formula, symmetry, functional, CIE 1976 lightness, a* (CIELAB colour), CIELAB b*, "CIE 1976 a,b chroma"
CaYNi2Si4, "Amm2, #38", r²SCAN, 72, 0.00, 1, 1
CaAuGa, "P-6m2, #187", r²SCAN, 81, 14, 3, 14
Ca3InSn2, P4/mmm, r²SCAN, 83, 2, 19, 19
FrHg3F9, P6/mmm, r²SCAN, 48, 16, 33, 37
Ti4Sb2P, "Pbam, #55", r²SCAN, 74, 0.00, 6, 6
MgPdAu2, "P4/mmm, #123", r²SCAN, 82, 4, 9, 10
Y2RhPtSi4, "Amm2, #38", r²SCAN, 76, -2, 6, 6
ordered RuI2.5Br0.5, "Amm2, #38", r2SCAN+rVV10, 64, -4, 5, 6
Sc6Zn2CN, "Fm-3m, #225", r²SCAN, 76, -2, -2, 3